Simulation summary

BaAg3Sb2 (space group P-3m1) by r²SCAN+rVV10 -> reflectance (450 nm) 39 %, reflectance (550 nm) 38 %, reflectance (633 nm) 34 %, reflectance (650 nm) 32 %
KLiCuF6 (space group C2/m) by r2SCAN -> field gradient Vzz (K) -1.73 ×10²¹ V/m², field gradient's asymmetry (K) 0.16, quadrupole coupling size (K) 2.53 MHz, highest NQR line (K) 1.27 MHz, field gradient Vzz (Cu) -3.69 ×10²¹ V/m², field gradient's asymmetry (Cu) 0.01
Nb2TaV3 (space group R-3m) by HSE06 -> formation energy 0.0 eV per atom
Ba<sub>2</sub>CaMoO<sub>6</sub>(100) surface (space group Fm-3m, cubic), CaMoO<sub>4</sub>-terminated, with O beneath, from the bulk band edges by r2SCAN -> surface ionization energy 5.7 eV
Cs<sub>2</sub>TcBr<sub>4</sub>I<sub>2</sub>(100) surface (space group I4/mmm, tetragonal), 15.5 Å thin film by PBEsol -> density of states within about 0.2 eV of the Fermi level 1.366 states/eV per atom
C<sub>4</sub>H<sub>6</sub>FeO<sub>6</sub> (space group P2<sub>1</sub>2<sub>1</sub>2<sub>1</sub>, orthorhombic) by r²SCAN+U+rVV10 -> bulk modulus 36 GPa
Sc<sub>2</sub>InAl (space group I4/mmm, tetragonal) by r2SCAN -> volume 21 Å³ per atom
MnAl<sub>2</sub>I<sub>6</sub>Br<sub>2</sub> (space group C2/m, monoclinic) by r²SCAN+U+rVV10 -> electron density of states mass 2.0 m_e, effective density of conduction states at 300 K 6.9e+19 per cm³, distance to the next conduction band of its spin 0.12 eV, hole mass 1.9 m_e, hole density of states mass 3.2 m_e, effective density of valence states at 300 K 1.4e+20 per cm³
SrSc<sub>2</sub>O<sub>4</sub> (space group Pnma, orthorhombic) by HSE06 -> magnetic moment 0.0 μB per atom
Tl<sub>2</sub>HfBr<sub>2</sub>Cl<sub>4</sub> (space group C2/m, monoclinic) by r²SCAN+rVV10 shifted to the HSE06 gap -> refractive index at 589 nm (nearly perpendicular to the bc plane) 2.09, refractive index at 589 nm (along b) 2.10, refractive index at 589 nm (at 4° from c) 2.11
GaSiO<sub>3</sub> (space group P-31m, trigonal), shear strain of +1.5% between the [0001] and [11-20] directions by MACE-MPA-0+D3(BJ) (machine-learned potential) -> energy relative to the unstrained cell 0.261 meV/atom, shear stress 0.482 GPa
Ta<sub>4</sub>MoS<sub>10</sub> (space group Cm, monoclinic) by r²SCAN+rVV10 -> spin polarisation of current 79 %
V<sub>3</sub>CP (space group Cmcm, orthorhombic), dilute Ti impurity by r2SCAN (remark: it replaces V; with a chemical potential of -0.32 eV for the replaced atom) -> heat of solution from its element -0.89 eV
CuAu<sub>3</sub>Al<sub>2</sub> (space group Imma, orthorhombic) by r2SCAN -> interband ε2 (3 eV) 11, interband ε2 (5 eV) 3.6
DyAgZrS4 (space group Imma) by r2SCAN -> electron mass (along b) 0.35 m_e, electron mass (along a) 0.37 m_e, electron mass (along c) 0.77 m_e
Cd<sub>4</sub>Hg<sub>2</sub>Se<sub>2</sub>Te<sub>3</sub>S (space group C2, monoclinic) by HSE06 -> formation energy -0.5 eV per atom